r²SCAN+rVV10 run on La2GaTe (P4/mmm) finished: electrons per atom (filled shells, Ga 4p) = 2.1, band centre from the Fermi level (filled shells, Ga 4p) = -0.66 eV, electrons per atom (filled shells, Te 5s) = 1.5, band centre from the Fermi level (filled shells, Te 5s) = -11.59 eV, electrons per atom (filled shells, Te 5p) = 4.3, band centre from the Fermi level (filled shells, Te 5p) = -3.36 eV
r²SCAN+rVV10 run on C10H12MnN2O8S2 (P21/c) finished: electrons per atom (filled shells, N 2p) = 3.3, band centre from the valence band top (filled shells, N 2p) = -5.21 eV, electrons per atom (filled shells, H 1s) = 0.5, band centre from the valence band top (filled shells, H 1s) = -7.34 eV, electrons per atom (filled shells, Mn 3d) = 5.2, band centre from the valence band top (filled shells, Mn 3d) = -1.80 eV
r²SCAN run on Mn4VZr (R3m) finished: electrons per atom (filled shells, Zr 4d) = 3.3, band centre from the Fermi level (filled shells, Zr 4d) = -2.14 eV, electrons per atom (filled shells, V 3d) = 3.8, band centre from the Fermi level (filled shells, V 3d) = -1.70 eV, electrons per atom (filled shells, Mn 3d) = 5.7, band centre from the Fermi level (filled shells, Mn 3d) = -2.89 eV
r²SCAN run on Sc2MnNi9 (P4/mmm) finished: electrons per atom (filled shells, Sc 3d) = 2.1, band centre from the Fermi level (filled shells, Sc 3d) = -2.59 eV, electrons per atom (filled shells, Mn 3d) = 5.7, band centre from the Fermi level (filled shells, Mn 3d) = -2.56 eV, electrons per atom (filled shells, Ni 3d) = 8.8, band centre from the Fermi level (filled shells, Ni 3d) = -1.98 eV
r²SCAN+rVV10 run on Hg2MgSe3 (Imm2) finished: electrons per atom (filled shells, Hg 5d) = 10, band centre from the valence band top (filled shells, Hg 5d) = -6.36 eV, electrons per atom (filled shells, Se 4p) = 5.1, band centre from the valence band top (filled shells, Se 4p) = -2.20 eV
r²SCAN run on GaIn4CoY (P4/mmm) finished: electrons per atom (filled shells, Y 4d) = 2.4, band centre from the Fermi level (filled shells, Y 4d) = -2.53 eV, electrons per atom (filled shells, Co 3d) = 8.0, band centre from the Fermi level (filled shells, Co 3d) = -1.45 eV, electrons per atom (filled shells, In 5s) = 1.1, band centre from the Fermi level (filled shells, In 5s) = -5.97 eV
r²SCAN run on Rh3ZrY2 (P-3m1) finished: electrons per atom (filled shells, Y 4d) = 2.0, band centre from the Fermi level (filled shells, Y 4d) = -2.80 eV, electrons per atom (filled shells, Zr 4d) = 2.8, band centre from the Fermi level (filled shells, Zr 4d) = -2.79 eV, electrons per atom (filled shells, Rh 4d) = 8.4, band centre from the Fermi level (filled shells, Rh 4d) = -2.76 eV
r²SCAN+U run on Cr2FeCsO8 (P-3) finished: electrons per atom (filled shells, Cs 5p) = 6.0, band centre from the valence band top (filled shells, Cs 5p) = -5.46 eV, electrons per atom (filled shells, Fe 3d) = 5.5, band centre from the valence band top (filled shells, Fe 3d) = -5.58 eV, electrons per atom (filled shells, Cr 3d) = 3.9, band centre from the valence band top (filled shells, Cr 3d) = -3.58 eV
r²SCAN run on parkerite-type Bi2Rh3Se2 finished: electrons per atom (filled shells, Rh 4d) = 8.3, band centre from the Fermi level (filled shells, Rh 4d) = -2.65 eV, electrons per atom (filled shells, Bi 6s) = 1.9, band centre from the Fermi level (filled shells, Bi 6s) = -11.13 eV, electrons per atom (filled shells, Bi 6p) = 2.8, band centre from the Fermi level (filled shells, Bi 6p) = -3.56 eV
r²SCAN+rVV10 run on Cd2BaRb2Se4 (C2/m) finished: electrons per atom (filled shells, Rb 4p) = 6.0, band centre from the valence band top (filled shells, Rb 4p) = -10.77 eV, electrons per atom (filled shells, Ba 5p) = 6.0, band centre from the valence band top (filled shells, Ba 5p) = -12.17 eV, electrons per atom (filled shells, Cd 4d) = 10, band centre from the valence band top (filled shells, Cd 4d) = -8.17 eV
r²SCAN run on SnIn2 (C2/m) finished: electrons per atom (filled shells, Sn 5p) = 2.4, band centre from the Fermi level (filled shells, Sn 5p) = -2.87 eV
r²SCAN run on AgIr3La2Sb4 (P-4m2) finished: electrons per atom (filled shells, Ag 4d) = 9.8, band centre from the Fermi level (filled shells, Ag 4d) = -5.58 eV, electrons per atom (filled shells, Sb 5s) = 1.5, band centre from the Fermi level (filled shells, Sb 5s) = -10.32 eV, electrons per atom (filled shells, Sb 5p) = 3.4, band centre from the Fermi level (filled shells, Sb 5p) = -4.04 eV
r²SCAN run on ZnIrNiSc (Pmmm) finished: electrons per atom (filled shells, Zn 3d) = 9.9, band centre from the Fermi level (filled shells, Zn 3d) = -7.46 eV
r²SCAN+rVV10 run on C7H8O9PbS (P-1) finished: electrons per atom (filled shells, C 2p) = 2.6, band centre from the valence band top (filled shells, C 2p) = -5.33 eV, electrons per atom (filled shells, O 2p) = 4.8, band centre from the valence band top (filled shells, O 2p) = -4.17 eV, electrons per atom (filled shells, S 3p) = 1.5, band centre from the valence band top (filled shells, S 3p) = -7.27 eV
r²SCAN run on Cu6Ag6Sb4SeS12 (I-43m) finished: electrons per atom (filled shells, Sb 5p) = 2.6, electrons per atom (filled shells, Se 4p) = 5.0, band centre from the Fermi level (filled shells, Se 4p) = -3.23 eV, electrons per atom (filled shells, S 3p) = 4.8, band centre from the Fermi level (filled shells, S 3p) = -3.65 eV
r²SCAN+U run on CrCuKF6 (Pnma) finished: electrons per atom (filled shells, F 2p) = 5.7, band centre from the valence band top (filled shells, F 2p) = -3.76 eV
r²SCAN run on Sr3Ba2Si7 (P-62m) finished: electrons per atom (filled shells, Ba 5p) = 6.0, band centre from the Fermi level (filled shells, Ba 5p) = -13.82 eV, electrons per atom (filled shells, Si 3p) = 3.4, band centre from the Fermi level (filled shells, Si 3p) = -2.81 eV
r²SCAN run on MgSc2Si2 (P4/mbm) finished: electrons per atom (filled shells, Sc 3d) = 2.0, band centre from the Fermi level (filled shells, Sc 3d) = -1.81 eV, electrons per atom (filled shells, Si 3p) = 3.4, band centre from the Fermi level (filled shells, Si 3p) = -2.97 eV
r²SCAN run on RuLa2Ge3 (Fmmm) finished: electrons per atom (filled shells, Ge 4s) = 1.3, band centre from the Fermi level (filled shells, Ge 4s) = -8.67 eV, electrons per atom (filled shells, Ge 4p) = 2.8, band centre from the Fermi level (filled shells, Ge 4p) = -2.85 eV
r²SCAN run on GaPtNb (P63/mmc) finished: electrons per atom (filled shells, Nb 4d) = 4.2, band centre from the Fermi level (filled shells, Nb 4d) = -2.81 eV, electrons per atom (filled shells, Pt 5d) = 8.8, band centre from the Fermi level (filled shells, Pt 5d) = -4.26 eV, electrons per atom (filled shells, Ga 4s) = 1.1, band centre from the Fermi level (filled shells, Ga 4s) = -7.70 eV
r²SCAN run on Sr9Ge3N2 (P-3m1) finished: electrons per atom (filled shells, Ge 4s) = 1.8, band centre from the Fermi level (filled shells, Ge 4s) = -6.90 eV, electrons per atom (filled shells, Ge 4p) = 4.2, band centre from the Fermi level (filled shells, Ge 4p) = -0.61 eV, electrons per atom (filled shells, N 2p) = 4.9, band centre from the Fermi level (filled shells, N 2p) = -1.65 eV
r²SCAN+rVV10 run on C7H4Ag2O6S (P-1) finished: electrons per atom (filled shells, O 2p) = 4.8, band centre from the valence band top (filled shells, O 2p) = -4.38 eV, electrons per atom (filled shells, S 3p) = 1.4, band centre from the valence band top (filled shells, S 3p) = -7.58 eV
r²SCAN run on GaNi15Ge4 (P4/mmm) finished: electrons per atom (filled shells, Ge 4s) = 1.5, band centre from the Fermi level (filled shells, Ge 4s) = -9.79 eV, electrons per atom (filled shells, Ge 4p) = 3.0, band centre from the Fermi level (filled shells, Ge 4p) = -4.98 eV
r²SCAN+U run on V6CuO15 (P1) finished: electrons per atom (filled shells, Cu 3d) = 9.3, band centre from the Fermi level (filled shells, Cu 3d) = -2.18 eV, electrons per atom (filled shells, V 3d) = 2.9, band centre from the Fermi level (filled shells, V 3d) = -4.85 eV, electrons per atom (filled shells, O 2p) = 4.8, band centre from the Fermi level (filled shells, O 2p) = -4.36 eV
r²SCAN run on Ir2La3Si2 (Cmcm) finished: electrons per atom (filled shells, La 5d) = 2.2, band centre from the Fermi level (filled shells, La 5d) = -2.33 eV, electrons per atom (filled shells, La 4f) = 0.2, band centre from the Fermi level (filled shells, La 4f) = -1.89 eV, electrons per atom (filled shells, Ir 5d) = 8.0, band centre from the Fermi level (filled shells, Ir 5d) = -2.82 eV
r²SCAN+U run on Ni4Zn3Sb2O12 (C2/c) finished: electrons per atom (filled shells, Sb 5p) = 1.1, band centre from the valence band top (filled shells, Sb 5p) = -6.41 eV, electrons per atom (filled shells, O 2p) = 5.2, band centre from the valence band top (filled shells, O 2p) = -4.10 eV
r²SCAN run on Au3Y2La3 (Immm) finished: electrons per atom (filled shells, La 5d) = 2.2, band centre from the Fermi level (filled shells, La 5d) = -2.07 eV, electrons per atom (filled shells, La 4f) = 0.2, band centre from the Fermi level (filled shells, La 4f) = -1.84 eV, electrons per atom (filled shells, Y 4d) = 2.1, band centre from the Fermi level (filled shells, Y 4d) = -1.14 eV
r²SCAN+U run on YMnO3 (YMO) (P21/c) finished: electrons per atom (filled shells, Y 4d) = 1.2, band centre from the valence band top (filled shells, Y 4d) = -3.34 eV, electrons per atom (filled shells, Mn 3d) = 4.9, band centre from the valence band top (filled shells, Mn 3d) = -3.32 eV, electrons per atom (filled shells, O 2p) = 5.0, band centre from the valence band top (filled shells, O 2p) = -2.85 eV
r²SCAN run on WTiZnBa3O9 (P63mc) finished: electrons per atom (filled shells, Ba 5p) = 5.9, band centre from the valence band top (filled shells, Ba 5p) = -10.54 eV, electrons per atom (filled shells, Zn 3d) = 10, band centre from the valence band top (filled shells, Zn 3d) = -4.17 eV, electrons per atom (filled shells, Ti 3d) = 2.1, band centre from the valence band top (filled shells, Ti 3d) = -2.54 eV
r²SCAN run on UBiCsO6 (Imma) finished: electrons per atom (filled shells, Cs 5p) = 6.0, band centre from the valence band top (filled shells, Cs 5p) = -6.56 eV, electrons per atom (filled shells, Bi 6s) = 1.0, band centre from the valence band top (filled shells, Bi 6s) = -8.61 eV, electrons per atom (filled shells, Bi 6p) = 1.0, band centre from the valence band top (filled shells, Bi 6p) = -3.99 eV
r²SCAN run on Nb4V3Rh (P4/mmm) finished: electrons per atom (filled shells, Nb 4d) = 4.3, band centre from the Fermi level (filled shells, Nb 4d) = -2.04 eV, electrons per atom (filled shells, V 3d) = 3.9, band centre from the Fermi level (filled shells, V 3d) = -1.28 eV, electrons per atom (filled shells, Rh 4d) = 8.1, band centre from the Fermi level (filled shells, Rh 4d) = -3.52 eV
r²SCAN+rVV10 run on BiCa4SbN (I4mm) finished: electrons per atom (filled shells, Bi 6s) = 1.8, band centre from the Fermi level (filled shells, Bi 6s) = -9.72 eV, electrons per atom (filled shells, Bi 6p) = 4.7, band centre from the Fermi level (filled shells, Bi 6p) = -1.00 eV, electrons per atom (filled shells, Sb 5s) = 1.8, band centre from the Fermi level (filled shells, Sb 5s) = -8.02 eV